When TlMgFeCl5 (thallium magnesium iron chloride) (#15) is calculated with r2SCAN+U+rVV10, the absolute value of the spin moment μ_S at the Fe site (SOC included) is 3.51 μ_B.

When Pu2Br3F2 (#12) is calculated with r2SCAN+U, the absolute value of the spin moment μ_S at the Pu site (SOC included) is 4.65 μ_B and the net spin moment μ_S from a spin-orbit calculation is 10.72 μB per formula unit.

When Ag2OsCl4F2 (#12) is calculated with r2SCAN+rVV10, the absolute value of the spin moment μ_S at the Os site (SOC included) is 0.89 μ_B.

When AgPuO(PO4) (#15) is calculated with r2SCAN, the absolute value of the spin moment μ_S at the Pu site (SOC included) is 3.34 μ_B and the net spin moment μ_S from a spin-orbit calculation is 3.85 μB per formula unit.

When CsMgPuTe3 (cesium magnesium plutonium telluride) (#63) is calculated with r2SCAN+rVV10, the absolute value of the spin moment μ_S at the Pu site (SOC included) is 4.81 μ_B and the net spin moment μ_S from a spin-orbit calculation is 4.87 μB per formula unit.

When Pa2O4F (#166) is calculated with r2SCAN, the absolute value of the spin moment μ_S at the Pa site (SOC included) is 0.28 μ_B and the net spin moment μ_S from a spin-orbit calculation is 0.71 μB per formula unit.

We ran r2SCAN on BaIr2O6 (barium iridium oxide) (#162) and found that its absolute value of the spin moment μ_S at the Ir site (SOC included) is 0.00 μ_B.

We ran r2SCAN+rVV10 on Cm2SiCl2 (P-3m1) and found that its absolute local spin moment on curium including SOC is 6.59 μ_B.

We ran r2SCAN on the Nb-Ni-Pt compound NbNi2Pt8 (#12) and found that its absolute value of the spin moment μ_S at the Ni site (SOC included) is 0.92 μ_B, its absolute value of the spin moment μ_S at the Pt site (SOC included) is 0.13 μ_B and its net spin moment μ_S from a spin-orbit calculation is 2.62 μB per formula unit.

When the Mn-Au-Sn compound MnAu2Sn6 (#71) is calculated with r2SCAN, the absolute value of the spin moment μ_S at the Mn site (SOC included) is 3.78 μ_B and the net spin moment μ_S from a spin-orbit calculation is 3.49 μB per formula unit.

We ran r2SCAN+rVV10 on K3Ce2ThSe6 (potassium cerium thorium selenide) (#12) and found that its absolute value of the spin moment μ_S at the Ce site (SOC included) is 1.13 μ_B.

When Fe3Te2Se (#35) is calculated with r2SCAN+rVV10, the absolute value of the spin moment μ_S at the Fe site (SOC included) is 3.04 μ_B.

When Ti2MnIr2CuGa2 (#115) is calculated with r2SCAN, the absolute value of the spin moment μ_S at the Mn site (SOC included) is 3.45 μ_B.

We ran r2SCAN+U on Rb4U3NpO12 (rubidium uranium neptunium oxide) (#139) and found that its absolute value of the spin moment μ_S at the U site (SOC included) is 0.85 μ_B and its absolute value of the spin moment μ_S at the Np site (SOC included) is 1.68 μ_B.

When NaLiUSe3 (sodium lithium uranium selenide) (#12) is calculated with r2SCAN, the absolute value of the spin moment μ_S at the U site (SOC included) is 1.89 μ_B and the net spin moment μ_S from a spin-orbit calculation is 1.89 μB per formula unit.

When LiBa3US6 (R-3c) is calculated with r2SCAN+rVV10, the absolute value of the spin moment μ_S at the U site (SOC included) is 1.07 μ_B.

When the Mn-Pd-Au compound Mn2PdAu2 (#12) is calculated with r2SCAN, the absolute value of the spin moment μ_S at the Mn site (SOC included) is 4.16 μ_B.

We ran r2SCAN on Cu4W3MoO16 (copper tungsten molybdenum oxide) (#1) and found that its absolute value of the spin moment μ_S at the Cu site (SOC included) is 0.67 μ_B.

When Ca2MnIr3Si4 (calcium manganese iridium silicide) (#115) is calculated with r2SCAN, the absolute value of the spin moment μ_S at the Mn site (SOC included) is 3.09 μ_B.

When Ni5Pt (P-62m) is calculated with r2SCAN, the absolute value of the spin moment μ_S at the Ni site (SOC included) is 0.82 μ_B, the absolute value of the spin moment μ_S at the Pt site (SOC included) is 0.38 μ_B and the net spin moment μ_S from a spin-orbit calculation is 4.16 μB per formula unit.

We ran r2SCAN+U on Fr5PuO6 (francium plutonium oxide) (#12) and found that its absolute value of the spin moment μ_S at the Pu site (SOC included) is 1.19 μ_B and its net spin moment μ_S from a spin-orbit calculation is 0.97 μB per formula unit.

When TlBa2MnCl8 (thallium barium manganese chloride) (#2) is calculated with r2SCAN+U+rVV10, the absolute value of the spin moment μ_S at the Mn site (SOC included) is 3.78 μ_B and the net spin moment μ_S from a spin-orbit calculation is 4.00 μB per formula unit.

We ran r2SCAN on CoGaIO6 (#163) and found that its absolute value of the spin moment μ_S at the Co site (SOC included) is 2.62 μ_B.

When CrUF6 (C2/m) is calculated with r2SCAN+U, the absolute value of the spin moment μ_S at the Cr site (SOC included) is 3.09 μ_B, the absolute value of the spin moment μ_S at the U site (SOC included) is 1.64 μ_B and the net spin moment μ_S from a spin-orbit calculation is 5.89 μB per formula unit.